Simulation summary

Sn5C3 (space group R3m) was studied in HSE06, where its unit cell volume (hexagonal axes, 24 atoms) equals 489.6 Å³.
Within MACE-MPA-0 (machine-learned potential), GaAlZr₆N₂ (space group Amm2, no. 38) is found to have a unit cell volume of 343.2 Å³ and a number of formula units Z of 2.
CsCl-type AuMg was studied in r2SCAN+D3(BJ), where its volume of the conventional unit cell equals 34.36 Å³ and its number of formula units Z equals 1.
Within r2SCAN, Sn₂Ti₃O₁₀ (space group Cmm2, no. 35) is found to have a cell volume V (Z = 4) of 664.8 Å³.
Mg6SO3Se2 (space group P1) was studied in SevenNet-l3i5 (machine-learned potential), where its cell volume V equals 214.2 Å³ and its number of atoms in the cell equals 12.
Within PBEsol, orthorhombic dinickel silicide is found to have a unit cell volume of 127.5 Å³ and a number of atoms in the cell of 12.
Within r2SCAN, SnInI₂Br (space group Cm, no. 8) is found to have a volume of the unit cell of 815.6 Å³ and a number of formula units Z of 4.
Within HSE06, Al₂MgSiP₄ (space group Pmn2₁, no. 31) is found to have a volume of the unit cell of 331.4 Å³ and a number of atoms in the cell of 16.